Computed values

[r²SCAN] Ga₂MnPt₃ (space group C2/m): mean Bader basin volume (Mn) = 10.1 Å³, mean Bader basin volume (Pt) = 18.7 Å³, mean Bader basin volume (Ga) = 11.1 Å³
[r²SCAN+rVV10] Tl3AsS4 (space group Pnma): mean Bader basin volume (Tl) = 30.0 Å³, mean Bader basin volume (As) = 13.7 Å³, mean Bader basin volume (S) = 28.5 Å³